DFT results

Within r²SCAN+rVV10, CsLaCdS3 [Cmcm] is found to have a unit cell volume of 732.0 Å³ and a number of atoms in the cell of 24.